Compound, Space group, Functional, Result
Cd3HgTe4, Cm, SevenNet-l3i5 (machine-learned potential), unit cell volume 585.6 Å³; number of formula units Z 2; volume per atom 36.60 Å³
Ba2CdB6O12, R-3, DFT-PBEsol, unit cell volume (hexagonal axes) 762.7 Å³; number of atoms in the cell 63
Na2Pb3PuS6, C2/m, r2SCAN+rVV10, unit cell volume (24 atoms) 585.1 Å³; volume per atom 24.38 Å³
CoNi5, R32, DFT (r2SCAN), "unit cell volume (hexagonal axes, 18 atoms) 189.7 Å³; volume per atom 10.54 Å³"
Cr3TiTe8, P-3m1, r2SCAN+rVV10, unit cell volume (Z = 1) 316.9 Å³
Ti2Ru3Ni2Al3, P4mm, DFT (r2SCAN), unit cell volume (10 atoms) 132.8 Å³; volume per atom 13.28 Å³
BaAl2PbO6, P4/mmm, MACE-MPA-0 (machine-learned potential), unit cell volume 118.4 Å³; number of atoms in the cell 10
Pt2Au2Cu3, P-1, DFT (r2SCAN), unit cell volume (Z = 1) 101.1 Å³